θ-tantalum(III) nitride (space group P-6m2) / r2SCAN + SOC (remark: The undoped crystal's own electrons and holes change the coefficient by 10 μV/K or more up to 10¹⁹ per cm³ at 300 K, up to 10²⁰ at 600 K and up to 10²⁰ at 900 K, and the second set's often at heavier doping and lower temperature too. Those values hang on the overlap, and on giving electrons and holes the same relaxation time. r2SCAN can close a real gap. HSE06 gives these bands no gap) / σ_aa/τ at zero doping and T = 300 K: 6.4 ×10¹⁸ per Ω m s / σ_aa/τ at zero doping and T = 600 K: 10 ×10¹⁸ per Ω m s / σ_aa/τ at zero doping and T = 900 K: 15 ×10¹⁸ per Ω m s / σ_cc/τ at zero doping and T = 300 K: 5.9 ×10¹⁸ per Ω m s / σ_cc/τ at zero doping and T = 600 K: 9.0 ×10¹⁸ per Ω m s / σ_cc/τ at zero doping and T = 900 K: 12 ×10¹⁸ per Ω m s
TaScS₄ (space group P2/m) / r2SCAN + SOC (remark: The undoped crystal's own electrons and holes change the coefficient by 10 μV/K or more up to 10¹⁸ per cm³ at 300 K, up to 10¹⁹ at 600 K and up to 10²⁰ at 900 K, and the second set's often at heavier doping and lower temperature too. Those values, of which some even have their sign reversed, hang on the gap, and on giving electrons and holes the same relaxation time. r2SCAN usually makes a gap too narrow. HSE06 gives these bands a gap of 0.70 eV) / electrical conductivity per relaxation time σ/τ of the undoped material in its most conductive direction at 300 K: 0.020 ×10¹⁸ per Ω m s / electrical conductivity per relaxation time σ/τ of the undoped material in its most conductive direction at 600 K: 1.2 ×10¹⁸ per Ω m s / electrical conductivity per relaxation time σ/τ of the undoped material in its most conductive direction at 900 K: 6.2 ×10¹⁸ per Ω m s / undoped electrical conductivity over relaxation time along the second principal axis at 300 K: 0.011 ×10¹⁸ per Ω m s / undoped electrical conductivity over relaxation time along the second principal axis at 600 K: 0.53 ×10¹⁸ per Ω m s / undoped electrical conductivity over relaxation time along the second principal axis at 900 K: 2.2 ×10¹⁸ per Ω m s
SnGaBa₂P (space group P2₁/m) / r2SCAN + SOC (remark: The undoped crystal's own electrons and holes change the coefficient by 10 μV/K or more up to 10¹⁹ per cm³ at 300 K, up to 10²⁰ at 600 K and up to 10²⁰ at 900 K, and the second set's often at heavier doping and lower temperature too. Those values hang on the gap, and on giving electrons and holes the same relaxation time. r2SCAN usually makes a gap too narrow. HSE06 gives these bands a gap of 0.25 eV) / undoped electrical conductivity over relaxation time at 300 K: 1.3 ×10¹⁸ per Ω m s / undoped electrical conductivity over relaxation time at 600 K: 4.8 ×10¹⁸ per Ω m s / undoped electrical conductivity over relaxation time at 900 K: 8.9 ×10¹⁸ per Ω m s
CaGaGe (space group P63/mmc) / HSE06 + SOC / σ_aa/τ at zero doping and T = 300 K: 68 ×10¹⁸ per Ω m s / σ_aa/τ at zero doping and T = 600 K: 71 ×10¹⁸ per Ω m s / σ_aa/τ at zero doping and T = 900 K: 75 ×10¹⁸ per Ω m s / σ_cc/τ at zero doping and T = 900 K: 170 ×10¹⁸ per Ω m s